Within r²SCAN, YCu$_{2}$AlGe (I4mm, no. 107) is found to have a perceptual lightness L* of 74, an a* value of 2, a CIELAB b* (+ yellow, − blue) of 3 and a CIELAB chroma of 4.

MgTiPtZn (F$\bar{4}$3m, no. 216) was studied in r²SCAN, where its perceptual lightness L* equals 76, its a* value equals 4, its CIELAB b* (+ yellow, − blue) equals -1 and its CIELAB chroma equals 5.

neptunium (Np) (Pnma, no. 62) was studied in r²SCAN, where its perceptual lightness L* equals 84, its a* value equals 0.00, its CIELAB b* (+ yellow, − blue) equals 2 and its CIELAB chroma equals 2.

VRu2Zn (Fm-3m) was studied in r²SCAN, where its perceptual lightness L* equals 85, its a* value equals 2, its CIELAB b* (+ yellow, − blue) equals -4 and its CIELAB chroma equals 4.

Within r²SCAN, Zr$_{6}$AuIn (P4/mmm, no. 123) is found to have a perceptual lightness L* of 82, an a* value of 0.00, a CIELAB b* (+ yellow, − blue) of 8 and a CIELAB chroma of 8.

Within r²SCAN, La6Rh4Pd (I-42m) is found to have a perceptual lightness L* of 78, an a* value of 0.00, a CIELAB b* (+ yellow, − blue) of 1 and a CIELAB chroma of 1.

Within r²SCAN, Ag$_{4}$Au$_{2}$Sn$_{3}$ (C2/m, no. 12) is found to have a perceptual lightness L* of 85, an a* value of 1, a CIELAB b* (+ yellow, − blue) of 1 and a CIELAB chroma of 1.

Ba$_{2}$PdAu (P4/mmm, no. 123) was studied in r²SCAN, where its perceptual lightness L* equals 73, its a* value equals 2, its CIELAB b* (+ yellow, − blue) equals -7 and its CIELAB chroma equals 7.

Fe5CoPt2 (I4/mmm) was studied in r²SCAN, where its perceptual lightness L* equals 80, its a* value equals 2, its CIELAB b* (+ yellow, − blue) equals 2 and its CIELAB chroma equals 3.

Within r²SCAN, Cu$_{5}$Au$_{6}$Zn (P2/m, no. 10) is found to have a perceptual lightness L* of 85, an a* value of 4, a CIELAB b* (+ yellow, − blue) of 15 and a CIELAB chroma of 15.

ScNi$_{9}$Ge$_{2}$ (P4/mmm, no. 123) was studied in r²SCAN, where its perceptual lightness L* equals 83, its a* value equals 0.00, its CIELAB b* (+ yellow, − blue) equals 9 and its CIELAB chroma equals 9.

Hf$_{2}$NbC$_{3}$ (Pnma, no. 62) was studied in r²SCAN, where its perceptual lightness L* equals 66, its a* value equals -3, its CIELAB b* (+ yellow, − blue) equals -5 and its CIELAB chroma equals 5.

Within r²SCAN, FeCoGaGe (F-43m) is found to have a perceptual lightness L* of 77, an a* value of 4, a CIELAB b* (+ yellow, − blue) of 9 and a CIELAB chroma of 10.

Within r²SCAN, Rh$_{5}$Ga$_{2}$Si (Pbam, no. 55) is found to have a perceptual lightness L* of 83, an a* value of -2, a CIELAB b* (+ yellow, − blue) of 3 and a CIELAB chroma of 4.

ordered YMg$_{0.8}$Zn$_{0.2}$ (P4/mmm, no. 123) was studied in r²SCAN, where its perceptual lightness L* equals 78, its a* value equals 0.00, its CIELAB b* (+ yellow, − blue) equals 1 and its CIELAB chroma equals 1.

TiPd$_{4}$Cu (C2/m, no. 12) was studied in r²SCAN, where its perceptual lightness L* equals 83, its a* value equals 0.00, its CIELAB b* (+ yellow, − blue) equals -3 and its CIELAB chroma equals 3.

Within r2SCAN+rVV10, Sn3PSe2 (I4/mmm) is found to have a perceptual lightness L* of 85, an a* value of -2, a CIELAB b* (+ yellow, − blue) of 1 and a CIELAB chroma of 3.

Within r2SCAN+rVV10, Ba4IrI2Br (P2/m) is found to have a perceptual lightness L* of 54, an a* value of -1, a CIELAB b* (+ yellow, − blue) of -9 and a CIELAB chroma of 9.

Within r²SCAN, MnFe (Pmma, no. 51) is found to have a perceptual lightness L* of 79, an a* value of 1, a CIELAB b* (+ yellow, − blue) of 1 and a CIELAB chroma of 2.

Within r²SCAN, Sc$_{2}$RhGe$_{2}$ (P4/mbm, no. 127) is found to have a perceptual lightness L* of 73, an a* value of 3, a CIELAB b* (+ yellow, − blue) of -5 and a CIELAB chroma of 5.

Within r2SCAN+rVV10, La$_{2}$RhAs$_{2}$ (P6$_{3}$/mmc, no. 194) is found to have a perceptual lightness L* of 67, an a* value of 0.00, a CIELAB b* (+ yellow, − blue) of 6 and a CIELAB chroma of 6.

Within r²SCAN, Mg$_{2}$In$_{9}$Sn (P4/mmm, no. 123) is found to have a perceptual lightness L* of 96, an a* value of 0.00, a CIELAB b* (+ yellow, − blue) of 0.00 and a CIELAB chroma of 0.00.

Within r²SCAN, Sc$_{3}$Cu$_{2}$Ga$_{2}$ (Immm, no. 71) is found to have a perceptual lightness L* of 77, an a* value of 1, a CIELAB b* (+ yellow, − blue) of 12 and a CIELAB chroma of 12.

Within r²SCAN, TiNi$_{2}$Cu (I4/mmm, no. 139) is found to have a perceptual lightness L* of 80, an a* value of 0.00, a CIELAB b* (+ yellow, − blue) of 0.00 and a CIELAB chroma of 1.